{"compound": "V2GaC", "space_group": "P63/mmc", "system": "neutral C vacancy, C-rich", "method": "r2SCAN", "defect formation energy [eV]": 2.5}
{"compound": "C6H16Cl6HfN2S2", "space_group": "No. 14", "method": "r2SCAN+rVV10", "mean electron mass [m_e]": 5.20}
{"compound": "C9H13F6N2O2PRu", "space_group": "No. 1", "method": "r2SCAN+rVV10", "electrons per atom (filled shells, F 2p)": 5.6, "band centre from the valence band top (filled shells, F 2p) [eV]": -5.41}
{"compound": "amorphous WO3", "system": "Ta on W's site, mean over sites", "method": "HSE06", "remark": "this method failed its lab check; a learned potential made the glass; the carrier often lies away from the defect", "transition level above valence band (-1/-2) [eV]": 3.48, "transition level below conduction band (-1/-2) [eV]": 0.29, "transition level above valence band (-2/-3) [eV]": 3.70, "transition level below conduction band (-2/-3) [eV]": 0.06}